Simulation summary

Within GFN1-xTB (tight binding), GeSi (space group No. 44) is found to have a cell volume of 194.3 Å³ and a number of formula units Z of 4.
Within MACE-MPA-0 (machine-learned potential), CuTi3Zn2 (space group No. 123) is found to have a cell volume of 91.54 Å³, a number of formula units Z of 1 and a volume per atom of 15.26 Å³.
Within DFT-HSE06, AgCoSe2 (space group No. 122) (remark: doubtful) is found to have a cell volume of 387.7 Å³ and a number of formula units Z of 4.
Within PET-OMAD-S (machine-learned potential), Mg2O3Sr (space group No. 71) is found to have a cell volume (Z = 2) of 146.0 Å³.
CuInNi2 (space group No. 139) was studied in optB88-vdW, where its cell volume (8 atoms) equals 108.5 Å³.
Within DFT-r2SCAN, Ag2Ni5Sb (space group No. 139) is found to have a cell volume (Z = 2) of 210.3 Å³.
Within DFT (LDA), ordered Ge0.25Si0.75 (space group No. 115) is found to have a cell volume of 81.84 Å³ and a number of atoms in the cell of 4.
CoFeNi (space group No. 107) was studied in MEAM (force field), where its cell volume (Z = 2) equals 68.04 Å³.